Calculated properties

We ran PET-MAD-S 1.6 (machine-learned potential) on Cs<sub>3</sub>RhClF<sub>5</sub> (space group Cm, no. 8) and found that its lowest optical phonon frequency at Γ (imaginary shown as negative) is 44.21 cm-1.
When Ba4RhAsI2 (space group P2/m) is calculated with r²SCAN+rVV10, the m<sub>e</sub>* is 0.58 m_0.
We ran r2SCAN meta-GGA on CaMnIrGe<sub>2</sub> (space group I-4m2, no. 119) and found that its V/N is 17.9 Å^3/atom.
We ran r²SCAN + SOC on CuMnS<sub>2</sub> (space group P-4m2, no. 115) and found that its orbital moment μ<sub>L</sub> of Cu for spins parallel to the c axis is 0.025 Bohr magnetons and its m<sub>orb</sub>(Cu) for M ∥ a is 0.025 Bohr magnetons.
We ran r2SCAN meta-GGA on ordered PtSe<sub>0.5</sub>S<sub>0.5</sub> (space group P-4m2, no. 115) and found that its LTC in the direction of easiest heat flow at 300 K from the phonon Boltzmann equation at the r2SCAN level is 51.55 W/mK.
We ran r2SCAN meta-GGA on Y<sub>3</sub>CuSi<sub>3</sub> (space group C2/m, no. 12) and found that its occupation n_4d per Y atom is 2.2, its Y 4d-band center vs. E<sub>F</sub> (occupied states) is -2.36 eV, its occupation n_3d per Cu atom is 9.7, its Cu 3d-band center vs. E<sub>F</sub> (occupied states) is -3.74 eV, its occupation n_3p per Si atom is 3.1 and its Si 3p-band center vs. E<sub>F</sub> (occupied states) is -3.02 eV.
When the 4H-SiC(000-1)/LaTe interface is calculated with r2SCAN meta-GGA, the interface energy E<sub>int</sub> is 2.01 J m⁻².
We ran r²SCAN+U on Ba2FeScO5 (space group P21/m) (at 600 K) and found that its lattice thermal conductivity is 1.7 W/mK, its κ<sub>L</sub> (isotopically pure) is 1.7 W/mK, its phonon thermal conductivity κ<sub>ph</sub> in grains of size 100 nm is 1.5 W/mK, its thermal diffusivity of the lattice is 0.66 mm²/s, its volumetric heat capacity at constant volume is 2.54 MJ/(m³ K) and its heat-capacity-weighted anharmonic linewidth-to-frequency ratio in percent is 7.8.
We ran PBEsol+DMFT on MoGeO<sub>2</sub> (space group C2/m, no. 12) (under biaxial strain of -2% in the (010) plane) and found that its largest screened d-shell local moment in the paramagnetic phase is 0.111 Bohr magnetons, its largest instantaneous d-shell moment m<sub>inst</sub> is 1.627 Bohr magnetons and its quasiparticle mass enhancement is 1.119.
When amorphous P15Ge5Te45Se35 is calculated with r²SCAN+rVV10 (remark: a learned potential made the glass; this method failed its lab check; its conductivities tend to be low), the Allen-Feldman thermal conductivity at 100 K is 0.127 W/mK, the Allen-Feldman thermal conductivity at 150 K is 0.132 W/mK, the Allen-Feldman thermal conductivity at 200 K is 0.133 W/mK, the Allen-Feldman thermal conductivity at 250 K is 0.134 W/mK, the Allen-Feldman thermal conductivity at 400 K is 0.135 W/mK and the Allen-Feldman thermal conductivity at 500 K is 0.136 W/mK.
When electron carriers in CaYCuTe<sub>3</sub> (space group P2<sub>1</sub>/m, no. 11) is calculated with r²SCAN + SOC (remark: The undoped crystal's own electrons and holes change the coefficient by 10 μV/K or more up to 10¹⁸ per cm³ at 600 K and up to 10¹⁹ at 900 K, and the second set's often at heavier doping and lower temperature too. Those values hang on the gap, and on giving electrons and holes the same relaxation time. r2SCAN usually makes a gap too narrow. HSE06 gives these bands a gap of 0.92 eV), the absolute Seebeck coefficient S(T = 300 K) at doping level N = 1e+18 cm⁻³ is -454 uV/K, the absolute Seebeck coefficient S(T = 300 K) at doping level N = 1e+19 cm⁻³ is -258 uV/K and the absolute Seebeck coefficient S(T = 300 K) at doping level N = 1e+20 cm⁻³ is -78 uV/K.
When NCl (space group F-43m) is calculated with r²SCAN+rVV10, the average DOS within approximately ±0.2 eV of the Fermi level is 0.963 states/eV per atom, the mean carrier speed at the Fermi energy is 3.705 10⁵ m/s and the energy per atom referenced to the P-1 structure is 2842 meV per atom.
Experiment gives PbSe (Fm-3m) a smallest direct gap of 0.29 eV (rocksalt, 300 K). When B1 PbSe (structure from r2SCAN with the rVV10 vdW correction) is calculated with PBEsol-1/2, the calculated smallest direct gap is 1.66 eV.
We ran r2SCAN meta-GGA on neutral v<sub>W</sub> in tetragonal WO<sub>3</sub> (space group P4/ncc, no. 130) (W-rich regime) and found that its defect formation enthalpy ΔH<sub>f</sub> is 13.66 eV.
We ran MS2 on Sr2SnO4 (space group P42/ncm) (+3.6% biaxial strain in the (001) plane) and found that its hole effective mass (harmonic mean over directions) is 7.667 m_0.
We ran r2SCAN meta-GGA on RhAuSn4 (space group Pbam) and found that its reflectance at 450 nm is 62 %, its reflectance at 550 nm is 63 %, its reflectance at 633 nm is 62 % and its reflectance at 650 nm is 62 %.
We ran vdW-DF-cx on GeSb<sub>4</sub>Se<sub>7</sub> (space group P-3m1, no. 164) and found that its theoretical density is 5.99 g/cm3, its energy relative to competing phases is -3 meV per atom and its DOS at the Fermi level is 0.00 per eV per atom.
We ran r2SCAN meta-GGA on YMgAgZn (space group F-43m, no. 216) and found that its nearest-neighbour bond length d(Mg–Ag) is 2.98 Å, its nearest-neighbour bond length d(Y–Ag) is 2.98 Å and its nearest-neighbour bond length d(Y–Zn) is 2.98 Å.
We ran M06-2X on Cu2Ba2STeSe (space group Cm, no. 8) ((001) biaxial strain, ε = -1%) and found that its calculated lowest direct band-gap energy E<sub>dir</sub> is 4.119 eV.
When CaLaCrO<sub>4</sub>F<sub>3</sub> (space group Cc, no. 9) is calculated with HSE06 hybrid DFT, the calculated energy gap is 4.24 eV.
When PdSeO<sub>3</sub> (space group P2<sub>1</sub>/m, no. 11) (600 K) is calculated with r²SCAN+rVV10, the median group velocity v<sub>g</sub> of the heat carriers in the most thermally resistive direction is 1.2 km s⁻¹ and the median lifetime of phonons carrying heat along the worst-conducting direction is 8.5 ps.
When InPO4·2H2O (space group P21/c) is calculated with r2SCAN meta-GGA, the conduction-band effective mass 8° off the bc-plane normal is 0.50 m_0, the effective electron mass in the b direction is 0.51 m_0 and the m<sub>e</sub>* (8° from [001]) is 0.53 m_0.
We ran r2SCAN meta-GGA on CsAu(SeO<sub>4</sub>)<sub>2</sub> (space group C2/m, no. 12) and found that its shear elastic modulus is 13.8 GPa, its E is 34.6 GPa, its Poisson ratio is 0.25, its theoretical density is 4.98 g/cm3, its bulk modulus B is 18.3 GPa and its universal elastic anisotropy index is 3.1.
When the (001) surface of Hf2Se3 (space group Fddd) is calculated with r2SCAN meta-GGA, the work function φ is 4.02 eV.